{"formula": "L12 Ni3Ge", "xc": "a learned potential, harmonic, at constant volume, without any electrons' part, on a structure that the potential relaxed and DFT didn't", "harmonic vibrational heat capacity at T = 298 K using a machine-learning force field (MLFF) [J/(mol K)]": 92.0}
{"formula": "In2SbTe", "sg": "P4/mmm", "xc": "a learned potential, harmonic, at constant volume, without any electrons' part, on a structure that the potential relaxed and DFT didn't", "harmonic vibrational heat capacity at T = 298 K using a machine-learning force field (MLFF) [J/(mol K)]": 98.0}
{"formula": "La2AlSe5", "sg": "Cm", "xc": "PET-MAD, harmonic, at constant volume, on a structure that the potential relaxed and DFT didn't", "harmonic vibrational heat capacity at T = 298 K using a machine-learning force field (MLFF) [J/(mol K)]": 189.6}
{"formula": "LaMoGa", "sg": "Pmmn", "xc": "PET-OMat, harmonic, at constant volume, on a structure that the potential relaxed and DFT didn't", "harmonic vibrational heat capacity at T = 298 K using a machine-learning force field (MLFF) [J/(mol K)]": 72.3}